Ga₂AsP(110) contacted by lithium by r2SCAN -> interface energy -2.47 J/m²
gallium arsenide (001) contacted by IrSn₂ by r2SCAN -> interface energy 0.91 J/m²
Ir on InAlAs2(001) by r2SCAN -> interface energy 0.723 J/m²
beryllium telluride (001) contacted by vanadium aluminum carbide by r2SCAN -> interface energy 1.00 J/m²